{"compound": "CeTiV2O6", "space_group": "P1", "method": "r²SCAN+U", "cell volume V (Z = 1) [Å³]": 116.5}
{"compound": "CuZn2GaS4", "space_group": "I-4", "method": "r²SCAN", "unit cell volume (Z = 2) [Å³]": 305.0, "volume per atom [Å³]": 19.06}
{"compound": "AuCuSn2", "space_group": "P-3m1", "method": "r²SCAN+SOC", "volume of the unit cell (Z = 1) [Å³]": 82.21}
{"compound": "baddeleyite-type scandium oxyfluoride", "method": "GGA-PBEsol", "unit cell volume (12 atoms) [Å³]": 135.6, "volume per atom [Å³]": 11.30}
{"compound": "CsMnSb", "space_group": "P4/nmm", "method": "LDA", "unit cell volume (6 atoms) [Å³]": 178.8, "volume per atom [Å³]": 29.81}
{"compound": "Al4SnSiSe2", "space_group": "I-4", "method": "HSE", "unit cell volume (16 atoms) [Å³]": 400.6}
{"compound": "GaBiTeSe", "space_group": "Cm", "method": "HISS", "unit cell volume [Å³]": 699.1, "number of atoms in the cell": 24}
{"compound": "413 MAX phase Ti4AlN3", "method": "GFN1-xTB (tight binding)", "conventional cell volume [Å³]": 163.9, "number of atoms in the cell": 16}
{"compound": "Cd3Sc3Bi3SeS2", "space_group": "Cm", "method": "LDA", "unit cell volume (Z = 2) [Å³]": 720.2}
{"compound": "3R-AgScO2", "method": "r²SCAN", "unit-cell volume (hexagonal axes, Z = 3) [Å³]": 165.2, "volume per atom [Å³]": 13.77}
{"compound": "PtSnSe", "space_group": "P2_13", "method": "GGA-PBE", "volume of the conventional unit cell (Z = 4) [Å³]": 257.5, "volume per atom [Å³]": 21.46}
{"compound": "sodalite-type tetracalcium trialuminate", "method": "rigid-ion Morse (force field)", "unit cell volume (Z = 2) [Å³]": 672.1, "volume per atom [Å³]": 14.61}